Calculated properties

crystal	space group	case	method	electron mobility in the cell [cm²/(V s)]	μ$_h$ in the photovoltaic cell [cm²/(V s)]
ilmenite-type ZnTiO$_3$	R-3, #148	-	AMSET (on r2SCAN+U's bands)	6.9	14.9
monoclinic Ga$_2$Se$_3$	-	light: 405, lifetime: 1, gap: G0W0, bands: semilocal	AMSET (on r2SCAN's bands)	213.6	27.0
HgZn$_2$In$_4$Se$_9$	C2, #5	light: sun, lifetime: 1, gap: HSE06, bands: semilocal	AMSET (on r2SCAN's bands)	277.2	23.5